crystal; symmetry; method; remark; piezoelectric strain coefficient (d31) [pC/N]; piezoelectric strain coefficient (d32) [pC/N]; piezoelectric strain coefficient (d33) [pC/N]; piezoelectric strain coefficient (d35) [pC/N]
CuCoTeO6; Pc; r2SCAN+U and HSE06; signs depend on the cell's orientation; 0.3; 0.7; -0.6; -0.4